DFT results

half-Heusler ZrNiSn [F-43m] by a calculation of effective masses (r2SCAN on HSE06's structure, without spin-orbit coupling) → average effective mass of holes 0.89 mₑ, effective hole mass mh* along the direction of smallest mass 0.89 mₑ, mh* along the heaviest direction 0.89 mₑ, hole DOS mass 3.14 mₑ, separation ΔE between the top valence band and the next lower band at the hole band edge 0.00 eV, minimum VB1–VB2 splitting over states near the VBM 0.00 eV